Calculated properties

r2SCAN+U predicts that K2CuMnCl6 in I4/mmm has an energy above hull of 20 meV/atom and a density of 2.82 g/cm³.

r2SCAN gives In3O3(PO4) in R3m an energy above hull of 70 meV/atom, a cohesive energy of 4.77 eV/atom and a density of 5.29 g/cm³.

r2SCAN+rVV10 gives Tl3LaEr2Te6 in C2/m (remark: 4f levels left out) an energy above hull of 5 meV/atom, a density of 7.38 g/cm³ and a formation energy with spin-orbit coupling of -1.209 eV/atom.

r2SCAN+U gives Ca2CoO4 in P21/c an energy above hull of 69 meV/atom and a density of 3.69 g/cm³.

r2SCAN+rVV10 predicts that Li3LaTe3 in R-3 has an energy above hull of 34 meV/atom, a cohesive energy of 3.77 eV/atom, a density of 4.38 g/cm³ and a formation energy with spin-orbit coupling of -1.390 eV/atom.

r2SCAN+U gives beta-Cu2P2O7 an energy above hull of 0.0 meV/atom and a density of 4.14 g/cm³. When Cu2P2O7 (C2/c) is measured, the density is 4.15 g/cm³.

r2SCAN+U gives Fe2BP3O12 in P63/m an energy above hull of 0.0 meV/atom and a density of 3.25 g/cm³. When it is measured, the density is 3.27 g/cm³ (hexagonal, calculated from X-ray cell).

r2SCAN+rVV10 predicts that C2H12FFeN6O8S2 in C2/c has an energy above hull of 30 meV/atom, a cohesive energy of 4.24 eV/atom and a density of 2.15 g/cm³.

r2SCAN+U predicts that CoP3O9 in P-1 has an energy above hull of 65 meV/atom and a density of 2.91 g/cm³.

r2SCAN+U+rVV10 predicts that NiFe2Cl8 in C2/m has an energy above hull of 70 meV/atom and a density of 2.77 g/cm³.

r2SCAN gives VFeCoBe in F-43m an energy above hull of 41 meV/atom, a cohesive energy of 4.65 eV/atom and a density of 7.23 g/cm³.

r2SCAN+rVV10 predicts that NaCa2GaCl6 in R3 has an energy above hull of 76 meV/atom, a cohesive energy of 3.88 eV/atom and a density of 2.37 g/cm³.

r2SCAN+rVV10 predicts that LiBaScTe3 in Cmcm has an energy above hull of 11 meV/atom, a cohesive energy of 4.22 eV/atom, a density of 5.30 g/cm³ and a formation energy with spin-orbit coupling of -1.615 eV/atom.

r2SCAN+rVV10 predicts that Rb2AlBS4 in Fddd has an energy above hull of 77 meV/atom, a cohesive energy of 4.20 eV/atom and a density of 2.73 g/cm³.

r2SCAN+rVV10 predicts that Ba2Cd2O2TeS in P3m1 has an energy above hull of 11 meV/atom, a cohesive energy of 4.12 eV/atom, a density of 5.61 g/cm³ and a formation energy with spin-orbit coupling of -1.823 eV/atom.

r2SCAN+U gives Sr3Fe2AmO8 in P1 an energy above hull of 57 meV/atom, a density of 6.43 g/cm³ and a formation energy with spin-orbit coupling of -2.658 eV/atom.

r2SCAN+rVV10 predicts that C18H16N2O2 in Pnc2 has an energy above hull of 192 meV/atom, a cohesive energy of 5.15 eV/atom and a density of 1.46 g/cm³.

r2SCAN gives double perovskite Sm2MgIrO6 (remark: 4f levels left out) an energy above hull of 0.0 meV/atom, a density of 8.59 g/cm³, a net moment without 4f moments of 0.00 μB per formula unit and a formation energy with spin-orbit coupling of -2.779 eV/atom.

r2SCAN+rVV10 predicts that Fr2CuVS4 in Fddd has an energy above hull of 0.0 meV/atom, a density of 4.85 g/cm³ and a formation energy with spin-orbit coupling of -1.211 eV/atom.

r2SCAN+rVV10 gives Na3Ag3Sb2 in R-3m an energy above hull of 19 meV/atom, a cohesive energy of 2.61 eV/atom, a density of 5.22 g/cm³ and a formation energy with spin-orbit coupling of -0.300 eV/atom.

r2SCAN+U gives K3Cr(OH)6 in R-3c an energy above hull of 0.0 meV/atom and a density of 2.49 g/cm³.

r2SCAN+rVV10 gives Sr3AsN in C2/m an energy above hull of 55 meV/atom, a cohesive energy of 3.82 eV/atom and a density of 4.47 g/cm³.

r2SCAN+rVV10 gives MnFeTe2 in P-4m2 an energy above hull of 71 meV/atom, a cohesive energy of 3.61 eV/atom, a density of 5.68 g/cm³ and a formation energy with spin-orbit coupling of -0.256 eV/atom.

r2SCAN+rVV10 predicts that Cs4HClF2 in P2/m has an energy above hull of 37 meV/atom, a cohesive energy of 3.15 eV/atom and a density of 4.03 g/cm³.

r2SCAN+U gives RbNaMoF6 in P-31c an energy above hull of 31 meV/atom and a density of 3.15 g/cm³.

r2SCAN gives SrCa2Ti2O7 in I4/mmm an energy above hull of 21 meV/atom, a cohesive energy of 6.33 eV/atom and a density of 4.25 g/cm³.

r2SCAN predicts that CuInHfSe3 in P21/m has an energy above hull of 80 meV/atom, a cohesive energy of 4.30 eV/atom, a density of 6.76 g/cm³ and a formation energy with spin-orbit coupling of -0.920 eV/atom.

r2SCAN+rVV10 predicts that Rb3ZrS3 in C2/m has an energy above hull of 45 meV/atom, a cohesive energy of 4.05 eV/atom and a density of 3.17 g/cm³.

r2SCAN+rVV10 gives Sr2Ca3Sb4 in P21/c an energy above hull of 0.0 meV/atom, a cohesive energy of 3.65 eV/atom, a density of 4.54 g/cm³ and a formation energy with spin-orbit coupling of -1.235 eV/atom.

r2SCAN+U predicts that Li2PbNiO4 in Imma has an energy above hull of 20 meV/atom, a density of 6.84 g/cm³ and a formation energy with spin-orbit coupling of -1.501 eV/atom.

r2SCAN gives CaZr2F10 in C2/c an energy above hull of 36 meV/atom, a cohesive energy of 5.78 eV/atom and a density of 3.67 g/cm³.

r2SCAN+rVV10 gives Tl3La2UTe6 in C2/m an energy above hull of 1 meV/atom, a cohesive energy of 4.21 eV/atom, a density of 7.12 g/cm³ and a formation energy with spin-orbit coupling of -1.112 eV/atom.